DFT results

compound; space group; case; method; remark; result
CeNF; P4/nmm; -; r2SCAN; -; "vibrational entropy at 50 K 4.2 J/(mol K); vibrational entropy at 100 K 18.0 J/(mol K); vibrational entropy at 200 K 47.7 J/(mol K); vibrational entropy at 298 K 71.4 J/(mol K); vibrational entropy at 600 K 118.8 J/(mol K); vibrational entropy at 1000 K 156.0 J/(mol K)"
AlGa₂Mg₃; Ibam; -; r2SCAN; -; "energy above the convex hull 25 meV atom⁻¹; atomisation energy per atom 2.51 eV atom⁻¹; electronic density of states at the Fermi level N(EF) 0.27 per eV per atom; unrenormalised electronic heat capacity coefficient 3.90 mJ/(mol K²); calculated density 3.38 g cm⁻³"
Y2Ir5Ga4; Fmmm; -; r2SCAN; -; "energy above the convex hull 75 meV atom⁻¹; atomisation energy per atom 5.71 eV atom⁻¹; electronic density of states at the Fermi level N(EF) 0.50 per eV per atom; unrenormalised electronic heat capacity coefficient 13.0 mJ/(mol K²); calculated density 11.9 g cm⁻³; SOC-corrected formation energy -0.682 eV atom⁻¹"
TiCoBa₂O₆; C2/m; -; r²SCAN+U; -; "vibrational entropy at 50 K 19 J/(mol K); vibrational entropy at 100 K 65 J/(mol K); vibrational entropy at 200 K 156 J/(mol K); vibrational entropy at 298 K 230 J/(mol K); vibrational entropy at 600 K 384 J/(mol K); vibrational entropy at 1000 K 507 J/(mol K)"
Ag₅Pd; Cmmm; -; r2SCAN; -; "energy above the convex hull 0.0 meV atom⁻¹; atomisation energy per atom 3.13 eV atom⁻¹; electronic density of states at the Fermi level N(EF) 0.24 per eV per atom; unrenormalised electronic heat capacity coefficient 3.36 mJ/(mol K²); calculated density 10.62 g cm⁻³"
Ba2AgRhO6; I4/m; -; r2SCAN; -; "energy above the convex hull 49 meV atom⁻¹; atomisation energy per atom 4.51 eV atom⁻¹; electronic density of states at the Fermi level N(EF) 0.20 per eV per atom; unrenormalised electronic heat capacity coefficient 4.6 mJ/(mol K²); calculated density 6.79 g cm⁻³"
CaMgTe2; P4/mmm; -; PBEsol; -; "directionally averaged linear coefficient of thermal expansion (CTE) at room temperature 21.69 ppm/K; Grüneisen coefficient at a temperature of 300 K 2.064; heat capacity Cp at room temperature 100.36 J/(mol K); absolute entropy at 298.15 K 168.20 J/(mol K)"
Zr2NiGa3; R-3m; on the lattice of Zr2AuGa3; PBEsol+DMFT; -; Sommerfeld coefficient γ 16.974 mJ/(mol K²)
Ba₆AsSe₂Br₃; C2/m; -; r²SCAN+rVV10; -; "energy above the convex hull 0.0 meV atom⁻¹; atomisation energy per atom 4.28 eV atom⁻¹; electronic density of states at the Fermi level N(EF) 0.34 per eV per atom; unrenormalised electronic heat capacity coefficient 9.6 mJ/(mol K²); calculated density 4.97 g cm⁻³"
GaNi₂Ti₂; P4/mbm; -; r2SCAN; -; "energy above the convex hull 7 meV atom⁻¹; atomisation energy per atom 4.81 eV atom⁻¹; electronic density of states at the Fermi level N(EF) 0.52 per eV per atom; unrenormalised electronic heat capacity coefficient 6.10 mJ/(mol K²); calculated density 6.88 g cm⁻³"
NiFeCaP₂; I4̄m2; double counting: fixed, bands: pbesol, kelvin: 600; PBEsol+DMFT at 600 K with a fixed double counting; -; "share of the density of states projected onto magnetic ions at the poorer gap edge in dynamical mean-field theory (0 if there is no gap or a wide band sets it) 0.00 %; electronic heat capacity coefficient by DMFT 27.0 mJ/(mol K²)"
O3-type potassium chromite (KCrO2); -; -; r²SCAN+U; -; "constant-volume heat capacity at 50 K 7.2 J/(mol K); constant-volume heat capacity at 100 K 28.0 J/(mol K); constant-volume heat capacity at 200 K 61.6 J/(mol K); constant-volume heat capacity at 298 K 78.4 J/(mol K); constant-volume heat capacity at 600 K 93.6 J/(mol K); constant-volume heat capacity at 1000 K 97.6 J/(mol K)"
In₃Ag₂PtLa₃; P6̄2m; -; r2SCAN; -; "energy above the convex hull 51 meV atom⁻¹; atomisation energy per atom 4.07 eV atom⁻¹; electronic density of states at the Fermi level N(EF) 0.67 per eV per atom; unrenormalised electronic heat capacity coefficient 14.13 mJ/(mol K²); calculated density 8.54 g cm⁻³; SOC-corrected formation energy -0.686 eV atom⁻¹"
Mg2Pd4CuSb; R-3m; -; r2SCAN; -; "energy above the convex hull 46 meV atom⁻¹; atomisation energy per atom 3.81 eV atom⁻¹; electronic density of states at the Fermi level N(EF) 0.32 per eV per atom; unrenormalised electronic heat capacity coefficient 6.08 mJ/(mol K²); calculated density 8.75 g cm⁻³; SOC-corrected formation energy -0.518 eV atom⁻¹"
RuSmGe; P4/nmm; -; PBEsol+DMFT; -; Sommerfeld coefficient γ 5.859 mJ/(mol K²)
Sc2Rh2Zn; Immm; -; r2SCAN; -; "energy above the convex hull 95 meV atom⁻¹; atomisation energy per atom 4.90 eV atom⁻¹; electronic density of states at the Fermi level N(EF) 0.52 per eV per atom; unrenormalised electronic heat capacity coefficient 6.15 mJ/(mol K²); calculated density 6.95 g cm⁻³"
AlCoRuHf; F4̄3m; -; r2SCAN; -; "frequency of the lowest Γ-point optical mode (negative values denote imaginary frequencies) 202.4 1/cm; directionally averaged linear coefficient of thermal expansion (CTE) at room temperature 6.805 ppm/K; Grüneisen coefficient at a temperature of 300 K 1.577; heat capacity Cp at room temperature 91.92 J/(mol K); absolute entropy at 298.15 K 107.92 J/(mol K)"
GaTi₃N; Cmcm; temperature: 300; PET-OMAD, anharmonic (SCPH), at 300 K, on a structure that the potential relaxed and DFT didn't; -; "V(300 K) from SCPH with an ML potential 13.41 A^3/atom; vibrational entropy at room temperature from SCPH with a machine-learning potential 110.0 J/(mol K)"
RhTiHf₂; P4/mmm; -; r2SCAN; -; "energy above the convex hull 17 meV atom⁻¹; atomisation energy per atom 6.19 eV atom⁻¹; electronic density of states at the Fermi level N(EF) 0.44 per eV per atom; unrenormalised electronic heat capacity coefficient 4.12 mJ/(mol K²); calculated density 11.43 g cm⁻³; SOC-corrected formation energy -0.487 eV atom⁻¹"
Nb₂CuSe₆; C2/m; -; PBEsol+DMFT; -; Sommerfeld coefficient γ 10.035 mJ/(mol K²)
MnCoSe₂; P4̄m2; -; r²SCAN+rVV10; -; "constant-volume heat capacity at 50 K 34.0 J/(mol K); constant-volume heat capacity at 100 K 66.8 J/(mol K); constant-volume heat capacity at 200 K 88.8 J/(mol K); constant-volume heat capacity at 298 K 94.4 J/(mol K); constant-volume heat capacity at 600 K 98.4 J/(mol K); constant-volume heat capacity at 1000 K 99.2 J/(mol K)"
ZrHf₃O₈; P1̄; -; r2SCAN; -; "constant-volume heat capacity at 50 K 29 J/(mol K); constant-volume heat capacity at 100 K 86 J/(mol K); constant-volume heat capacity at 200 K 176 J/(mol K); constant-volume heat capacity at 298 K 226 J/(mol K); constant-volume heat capacity at 600 K 276 J/(mol K); constant-volume heat capacity at 1000 K 290 J/(mol K)"
MgAl3; P63/mmc; -; r2SCAN; -; "energy above the convex hull 39 meV atom⁻¹; atomisation energy per atom 3.09 eV atom⁻¹; electronic density of states at the Fermi level N(EF) 0.39 per eV per atom; unrenormalised electronic heat capacity coefficient 3.72 mJ/(mol K²); calculated density 2.53 g cm⁻³"
Se₀.₄₇Sb₀.₄₂As₀.₁₁ glass; -; -; r²SCAN+rVV10; a learned potential made the glass; "vibrational entropy at room temperature 5.39 k_B per atom; E_ZPE 22.0 meV atom⁻¹"